Formula & Functional & Remark & Result \\
\hline
amorphous Sb$_{0.36}$Se$_{0.36}$Ge$_{0.28}$ & r²SCAN with HSE06's shift & a learned potential made the glass; this method failed a lab check: Tauc gap, between like materials & calculated Tauc gap 0.512 eV \\
amorphous Sb38Ge32Se30 & r²SCAN with HSE06's shift & a learned potential made the glass; this method failed a lab check: Tauc gap, between like materials & calculated Tauc gap 0.288 eV \\
amorphous Se-Sb-Si (30 at.% Sb and 10 at.% Si, balance Se) & r²SCAN with HSE06's shift & a learned potential made the glass; this method failed a lab check: Tauc gap, between like materials & calculated Tauc gap 1.572 eV \\
amorphous Ta$_{0.72}$W$_{0.28}$O$_{2.64}$ & r²SCAN with HSE06's shift & a learned potential made the glass & calculated Tauc gap 4.189 eV; refractive index at 633 nm 2.049 \\